Simulation summary

| formula | space group | system | functional | result |
|---|---|---|---|---|
| triclinic Tb2Co(SO4)2(TeO3)2 | P-1, No. 2 | 300 K | r2SCAN+U | median vg (heat carriers) 2.2 km s⁻¹ |
| orthorhombic BaBiO(BO3) | Pnma, No. 62 | 600 K | r²SCAN | median speed of the phonons responsible for heat conduction along the easiest heat-flow direction 1.6 km s⁻¹; median relaxation time τ of the heat carriers in the direction of maximum thermal conductivity 3.4 ps |
| hexagonal cesium magnesium chloride | P6_3/mmc, No. 194 | 300 K | r2SCAN+rVV10 | median speed of the phonons responsible for heat conduction along the easiest heat-flow direction 2.6 km s⁻¹; median relaxation time τ of the heat carriers in the direction of maximum thermal conductivity 1.6 ps |
| monoclinic ordered Hg0.5Cd0.5O | C2/m, No. 12 | 600 K | r²SCAN | median speed of the phonons responsible for heat conduction along the easiest heat-flow direction 2.3 km s⁻¹; median relaxation time τ of the heat carriers in the direction of maximum thermal conductivity 13 ps |
| tetragonal BaIn2Se4 | I422, No. 97 | 300 K | r2SCAN+rVV10 | median vg of heat-carrying phonons along the direction of lowest κ 1.0 km s⁻¹; median τ of heat-carrying phonons along the direction of lowest κ 17 ps |
| tetragonal HoBi2O4Cl | P4/mmm, No. 123 | 300 K | r²SCAN | median speed of the phonons responsible for heat conduction along the easiest heat-flow direction 2.0 km s⁻¹; median relaxation time τ of the heat carriers in the direction of maximum thermal conductivity 12 ps |
| barium tetragermanate-type BaSi4O9 | P321, No. 150 | 300 K | r²SCAN | median speed of the phonons responsible for heat conduction along the easiest heat-flow direction 2.4 km s⁻¹; median relaxation time τ of the heat carriers in the direction of maximum thermal conductivity 5.5 ps |
| orthorhombic Cu(O2)F | C222_1, No. 20 | 600 K | r2SCAN+rVV10 | median speed of the phonons responsible for heat conduction along the easiest heat-flow direction 3.8 km s⁻¹; median relaxation time τ of the heat carriers in the direction of maximum thermal conductivity 2.1 ps |
| RbLaO2 | R-3m | at 300 K | r²SCAN | median speed of the phonons responsible for heat conduction along the easiest heat-flow direction 2.0 km s⁻¹; median relaxation time τ of the heat carriers in the direction of maximum thermal conductivity 5.1 ps |
| tetragonal actinium oxybromide | P4/nmm, No. 129 | 600 K | r²SCAN | median vg of heat-carrying phonons along the direction of lowest κ 0.95 km s⁻¹; median τ of heat-carrying phonons along the direction of lowest κ 6.1 ps |
| hexagonal BaPdO3 | P6_3cm, No. 185 | 600 K | r²SCAN | median speed of the phonons responsible for heat conduction along the easiest heat-flow direction 5.3 km s⁻¹; median relaxation time τ of the heat carriers in the direction of maximum thermal conductivity 1.9 ps |
| rhombohedral potassium lanthanum sulfide | R-3m, No. 166 | 600 K | r2SCAN+rVV10 | median speed of the phonons responsible for heat conduction along the easiest heat-flow direction 1.8 km s⁻¹; median relaxation time τ of the heat carriers in the direction of maximum thermal conductivity 4.1 ps |